Within HSE06, TaRh3 (P63/mmc) is found to have a density of states N(E) averaged over approximately E_F ± 0.4 eV of 0.525 states/eV per atom.

Within r²SCAN+rVV10, from the Fermi surface, YGaH2 (Cmcm) is found to have a mean plasma energy ħω_p of 4.49 eV.

The 193Ir Mössbauer spectrum of EuIrGe2 (Cmcm) was studied in r2SCAN, where its Ir Mössbauer isomer shift with respect to iridium metal equals 0.63 mm/s.

non-crystalline In0.85W0.15O1.725 was studied in r²SCAN+rVV10 (remark: a learned potential made the glass), where its mass density (ρ) equals 7.008 g cm⁻³, its elastic modulus (E) equals 101.361 GPa, its average cation coordination number equals 5.673, its average bond length equals 2.122 Å and its formation energy per atom (E_form) equals -1.894 eV/atom.

a BiTi8O7(010)/TaO2(100) junction was studied in r²SCAN+rVV10, where its ideal work of separation (W_sep) equals 1.83 J/m², its shortest interfacial contact distance equals 1.92 Å and its junction contact potential equals -1.47 eV.

FeGa2Se4 (I-4) was studied in r2SCAN, where its θ_CW equals -30 K.

non-crystalline Si0.95Al0.05OxNy (N/(N+O) = 0.24) was studied in r²SCAN+rVV10 (remark: a learned potential made the glass; this method failed its lab check; its conductivities tend to be low), where its vibrational thermal conductivity at 100 K in the Allen–Feldman model equals 0.444 W m-1 K-1, its vibrational thermal conductivity at 150 K in the Allen–Feldman model equals 0.654 W m-1 K-1, its vibrational thermal conductivity at 200 K in the Allen–Feldman model equals 0.806 W m-1 K-1, its vibrational thermal conductivity at 250 K in the Allen–Feldman model equals 0.918 W m-1 K-1, its vibrational thermal conductivity at 400 K in the Allen–Feldman model equals 1.12 W m-1 K-1 and its vibrational thermal conductivity at 500 K in the Allen–Feldman model equals 1.19 W m-1 K-1.

Within r2SCAN, YNi4Rh (Cmmm) is found to have an unscreened Drude ħω_p of 4.12 eV, a smallest eigenvalue of the unscreened plasma frequency tensor of 3.81 eV, an energy of the lowest-lying plasmon of 8.83 eV, a localised surface plasmon Q factor (−ε_1/ε_2) for 633 nm light of 0.33, a solar absorptance of an opaque sample of 34 % and a light transmittance τ_v of a 10 nm layer of 20 %.